Calculated properties

We ran r²SCAN on Zn₄MnSe₅ (space group P3m1) and found that its unit cell volume is 464.0 Å³ and its number of atoms in the cell is 20.
We ran r2SCAN+U on MnGaF₅·2H₂O (space group Imma) and found that its unit cell volume is 534.0 Å³, its number of atoms in the cell is 52 and its volume per atom is 10.27 Å³.